Compound, Space group, Functional, Result
In2AlNP2, Imm2, DFT-PBEsol, unit cell volume (12 atoms) 234.7 Å³
trigonal MoReS₂Te₂, P3m1, optB88-vdW, cell volume V (Z = 1) 129.4 Å³
beta-Ca2SiO4, P21/c, DFT-r2SCAN, unit cell volume (28 atoms) 342.7 Å³
tetragonal ordered In₀.₂₅Al₀.₇₅Sb, I4̄2m, DFT-PBEsol, volume of the unit cell 488.5 Å³; number of atoms in the cell 16; volume per atom 30.53 Å³
tetragonal AgSr₂LiO₄, P4/mmm, DFT-HSE06, unit cell volume 111.0 Å³; number of atoms in the cell 8
trigonal BeV₂Ti₂C₄, P3m1, DFT-r2SCAN, unit-cell volume (Z = 1) 81.81 Å³
rhombohedral Fe₃O₈, R3̄m, DFT-r2SCAN, unit cell volume (hexagonal axes) 349.1 Å³; number of formula units Z 3; volume per atom 10.58 Å³
cubic TaBaO₃, Pm3̄m, DFT-PBE, volume of the unit cell (Z = 1) 70.18 Å³
Magnéli phase tetravanadium heptoxide, -, PBE0, conventional cell volume 221.3 Å³; number of formula units Z 2; volume per atom 10.06 Å³
Ba2MnTcO6, R-3m, r2SCAN+U, "unit cell volume (hexagonal axes, 60 atoms) 799.8 Å³"
orthorhombic ScYLi₂Te₄, Imma, DFT-r2SCAN, cell volume 880.8 Å³; number of atoms in the cell 32
orthorhombic BiSbSe₃, Pnma, HSE06+D3, unit cell volume (Z = 4) 520.4 Å³
trigonal Pd₂Mn, P3̄m1, DFT-r2SCAN, unit-cell volume (Z = 1) 44.73 Å³; volume per atom 14.91 Å³
monoclinic HfSm₂N₃, C2/c, DFT-r2SCAN, cell volume (Z = 4) 344.9 Å³
cubic Zr₃Lu, Pm3̄m, DFT-r2SCAN, cell volume 97.36 Å³; number of atoms in the cell 4; volume per atom 24.34 Å³
tetragonal Cd₂CaPbO₄, P4/mmm, DFT-PBE, conventional cell volume 127.0 Å³; number of atoms in the cell 8